compound; symmetry; case; theory; result; observed
corundum-type indium oxide; R3̄c; -; r²SCAN shifted to the HSE06 gap; "refractive index at 589 nm (across c) 2.10; refractive index at 589 nm (along c) 2.05"; "In2O3 (Ia-3): refractive index = 1.95 (at 1250 nm); In2O3 (cubic, Tl2O3 type, Ia-3): refractive index = 2.08 (at 589.3 nm)"
Be1 Nb1 Si1; Pnma; -; r2SCAN; mean interband ε2 from 800 to 2500 nm 38; -
Ce1 Co1 K1 Se3; Cmcm; -; r²SCAN+rVV10; states at the Fermi level 0.40 per eV per atom; -
Cs3 O9 Pa1 U2; P3̄m1; -; HSE06; calculated band gap 3.8 eV; -
O12 Sc6 Tc1; R3̄; -; r2SCAN; "energy above hull 14 meV/atom; cohesive energy 6.74 eV/atom; density 4.34 g/cm³"; -
F8 Ti1 Zn2; C2/m; at 300 K; r2SCAN; "frequency below which heat is carried (50%) 56 cm-1; frequency below which heat is carried (90%) 242 cm-1"; -
As1 Ba1 K1 O4; Pnma; -; r2SCAN; "elastic constant (C44) 7.3 GPa; elastic constant (C55) 30.7 GPa; elastic constant (C66) 27.4 GPa"; -
cesium gadolinium sulfate; P3̄; -; r2SCAN; net moment 0.6 μB per atom; -